[r²SCAN+rVV10] SrSbSe2F [P4/nmm, No. 129]: quasi-static Q_LSPR (−ε_1/ε_2) at 633 nm = 0.05, total solar absorptance of an opaque surface = 50 %, daylight transmittance of a 10 nm film = 43 %, hyperbolic bandwidth = 0.19 eV, average interband ε₂ between 800 and 2500 nm = 29
[r²SCAN+rVV10] GeSb4Te4 [P-3m1, No. 164]: quasi-static Q_LSPR (−ε_1/ε_2) at 633 nm = 0.37, total solar absorptance of an opaque surface = 29 %, daylight transmittance of a 10 nm film = 8 %, hyperbolic bandwidth = 0.00 eV, average interband ε₂ between 800 and 2500 nm = 49
[DFT-r2SCAN] Sr3Ni3Ga4 [R3m]: quasi-static Q_LSPR (−ε_1/ε_2) at 633 nm = 0.25, total solar absorptance of an opaque surface = 44 %, daylight transmittance of a 10 nm film = 33 %, hyperbolic bandwidth = 0.00 eV, average interband ε₂ between 800 and 2500 nm = 41